Computed values

When Mg2GeO4 (space group Fd-3m) is calculated with r2SCAN, the Debye velocity vD is 5.52 km/s, the longitudinal sound velocity along the fastest direction is 8.87 km/s, the lowest elastic wave velocity along any direction is 4.48 km/s, the longitudinal acoustic impedance of the polycrystalline aggregate is 37.6 MRayl and the minimum lattice thermal conductivity at 300 K (Cahill model) is 1.57 W/(m K).